Simulation summary

When Ta6NiSn2 (space group P-62m) is calculated with DFT (r2SCAN), the worst-axis ρ<sub>0λ</sub> is 42.1 ×10⁻¹⁶ Ω m².
When Fe<sub>2</sub>Pt<sub>8</sub>Ag (space group #12) is calculated with DFT (r2SCAN), the worst-axis ρ<sub>0λ</sub> is 18.1 ×10⁻¹⁶ Ω m² and the spin polarisation of the current is 33 %.